| formula | space group | method | result |
|---|---|---|---|
| Sn2CGe | P3m1 | rev-vdW-DF2 | conventional cell volume 259.8 Å³; number of atoms in the cell 12 |
| CsBrCl2 | P6_3/mmc, no. 194 | HSE06 | volume of the conventional unit cell 416.1 Å³; number of atoms in the cell 8; volume per atom 52.02 Å³ |
| ThAuNaSe3 | Cmcm, no. 63 | r2SCAN+rVV10 | unit cell volume 615.8 Å³; number of atoms in the cell 24 |
| FeCaS2O8 | C2/m, no. 12 | r2SCAN | conventional cell volume 301.7 Å³; number of atoms in the cell 24; volume per atom 12.57 Å³ |
| ZrHfNi2S6 | C2/m, no. 12 | r2SCAN+rVV10 | cell volume 446.8 Å³; number of formula units Z 2 |
| GeO2 | P6_322, no. 182 | PET-OMat-S+D3(BJ) (machine-learned potential) | volume of the conventional unit cell (12 atoms) 211.7 Å³ |
| NiSrSi | C2/m, no. 12 | r2SCAN | unit cell volume 264.4 Å³; number of formula units Z 4 |
| MoCu2S4 | P-42m, no. 111 | r2SCAN+rVV10 | cell volume V 148.4 Å³; number of atoms in the cell 7 |